Calculated properties

| Formula | Symmetry | Case | Functional | Result |
|---|---|---|---|---|
| LaYS2F2 | #186 | - | r2SCAN+rVV10 | volumetric mass density 4.29 g/cm3; crystal binding energy relative to isolated atoms 6.11 eV/atom |
| Pt2CuIn | I4/mmm | - | DFT (r2SCAN) | volumetric mass density 15.31 g/cm3; crystal binding energy relative to isolated atoms 4.85 eV/atom; Fermi-level density of states 0.267 per eV per atom |
| ZnSiBi2 | #122 | - | r2SCAN+rVV10 | volumetric mass density 7.05 g/cm3; decomposition energy ΔEd (compound minus competing phases) 220 meV per atom; crystal binding energy relative to isolated atoms 2.68 eV/atom; Fermi-level density of states 0.01 per eV per atom |
| Ti10Sn3Sb3 | #189 | - | DFT (r2SCAN) | volumetric mass density 6.59 g/cm3; decomposition energy ΔEd (compound minus competing phases) 18 meV per atom; crystal binding energy relative to isolated atoms 4.49 eV/atom; Fermi-level density of states 0.53 per eV per atom |
| Sc6WN8 | #225 | - | DFT (r2SCAN) | volumetric mass density 5.29 g/cm3; crystal binding energy relative to isolated atoms 6.50 eV/atom |
| LiRh2Si2 | #127 | - | DFT (r2SCAN) | volumetric mass density 6.68 g/cm3; decomposition energy ΔEd (compound minus competing phases) 2 meV per atom; crystal binding energy relative to isolated atoms 5.14 eV/atom; Fermi-level density of states 0.21 per eV per atom |
| Y2AgNiO5 | #143 | - | r2SCAN+U | volumetric mass density 5.84 g/cm3; decomposition energy ΔEd (compound minus competing phases) 76 meV per atom; Fermi-level density of states 0.09 per eV per atom |
| LiAlHO | #6 | nonmagnetic calculation | r2SCAN+rVV10 | volumetric mass density 2.19 g/cm3; crystal binding energy relative to isolated atoms 4.22 eV/atom; Fermi-level density of states 0.036 per eV per atom |
| KV6S8 | #174 | - | DFT (r2SCAN) | volumetric mass density 3.77 g/cm3; decomposition energy ΔEd (compound minus competing phases) -9 meV per atom; crystal binding energy relative to isolated atoms 4.82 eV/atom |
| InCuGaF6 | #149 | - | DFT (r2SCAN) | volumetric mass density 4.852 g/cm3; average nearest-neighbor distance 1.996 Å; a-axis length 5.359 Å; cell parameter along the c axis 4.982 Å; ⟨d⟩ from the Cu site to its 6 NNs 2.145 Å |
| V5Co | #65 | - | DFT (r2SCAN) | volumetric mass density 6.83 g/cm3 |
| Cu5GaO3S | #139 | - | r2SCAN+rVV10 | volumetric mass density 6.14 g/cm3; decomposition energy ΔEd (compound minus competing phases) 314 meV per atom; crystal binding energy relative to isolated atoms 4.08 eV/atom; Fermi-level density of states 0.20 per eV per atom |